Computed values

| Crystal | Space group | System | Theory | Remark | Result |
|---|---|---|---|---|---|
| Pt2Ti2MoWS12 | C2 | - | HSE06 hybrid DFT | - | net magnetic moment 0.11 μB/atom |
| CaNb2O4 | Pbcm | - | r2SCAN meta-GGA | - | lattice thermal conductivity in its best direction at 300 K by the Boltzmann equation in r2SCAN 34.63 W/(m K) |
| ZrTeS4 | C2/m | sheet, 1 layer | r²SCAN+D3(BJ) | - | cleavage energy 0.31 J/m2 |
| Fe2CoIr6 | P-31m | (0001) in-plane biaxial strain of +3% | DFT (PBEsol) | - | lowest optical phonon at the zone centre (negative if imaginary) 79.39 cm⁻¹ |
| WTa2S4Se2 | P-6m2 | (0001) in-plane biaxial strain of -4.5% | HSE06+D3(BJ) | - | calculated band gap 0.00 eV |
| alpha-BeO | - | F_O-F_O associate | HSE06 hybrid DFT | - | net spin moment (charge +2) 0 μB; net spin moment (charge 0) 0 μB; net spin moment (charge -2) 0 μB |
| NbPd2Al | P4/mmm | under 6 GPa pressure | HSE06 hybrid DFT | without LO-TO splitting | highest zone-center phonon frequency 327 cm-1 |
| SrMg2Zn2In2 | R-3m | - | r2SCAN meta-GGA | - | plasma frequency 4.23 eV; rms Fermi velocity 7.90 ×10⁵ m/s; resistivity times mean free path 22.7 ×10⁻¹⁶ Ω m²; lowest plasma frequency 2.98 eV; highest plasma frequency 4.73 eV; resistivity times mean free path along best axis 19.1 ×10⁻¹⁶ Ω m² |
| SrRhCu2 | R3m | - | r2SCAN meta-GGA | - | formation energy -0.13 eV/atom |
| 1L MoSSe (S side down)/Ir (111) interface | - | - | r²SCAN+rVV10 | - | unrelaxed work of separation 1.36 J/m²; spacing 2.31 Å; work function of the contact 5.63 eV; change of vacuum level on adding the sheet -1.27 eV |
| GdZnAsO | P4/nmm | - | r2SCAN meta-GGA | without LO-TO splitting | highest zone-center phonon frequency 485 cm-1 |
| Ag2Au3Ga2 | C2/m | - | r2SCAN meta-GGA | - | electrons per atom (filled shells, Ga 4p) 2.4; band centre from the Fermi level (filled shells, Ga 4p) -3.97 eV |
| NbZnAl | Amm2 | - | r2SCAN meta-GGA | - | formation energy -0.40 eV/atom |
| Cu2HfTe3 | C2/m | - | r2SCAN meta-GGA | - | electron density of states mass 1.4 m_e; effective density of conduction states at 300 K 4.4e+19 per cm³; distance to the next conduction band 0.37 eV; hole mass 0.32 m_e; hole density of states mass 0.45 m_e; effective density of valence states at 300 K 7.7e+18 per cm³ |
| Pt3Ge2 | Cmcm | - | r2SCAN meta-GGA | - | net magnetic moment 0.00 μB/atom |
| ordered PdIn0.5Ga0.5(110) | P4/mmm | slab thickness = 4.3 Å | HSE06 hybrid DFT | doubtful: it includes the strain energy of another functional's geometry | surface energy 0.95 J/m2 |